Calculated properties

Task: estimate the r2SCAN+rVV10 with HSE06 band edges result for MgO(100) with a Ti₈C₅(011̄2) overlayer (remark: this method failed a lab check: a barrier's change between two metals on one substrate).
Answer: Schottky barrier height for electrons 2.30 eV and Schottky barrier height for holes 4.39 eV

Q: What does DFT-r2SCAN give for Ir2SnP (P21/c) (remark: metallic, and in good metals electrons carry most of the heat)?
A: The K/G is 1.57, the compressional wave velocity is 4.02 km s⁻¹, the transverse speed of sound is 2.36 km s⁻¹, the vm is 2.62 km s⁻¹, the θD is 304 K and the κL,min is 0.74 W/m-K.